Crystal	Symmetry	Method	Result
Al$_{6}$BP$_{7}$	R3m	GGA-PBEsol	unit-cell volume (hexagonal axes, Z = 3) 807.6 Å³
Sn$_{5}$Pb$_{4}$Rb$_{4}$	I4mm	r²SCAN	volume of the unit cell (Z = 2) 1109 Å³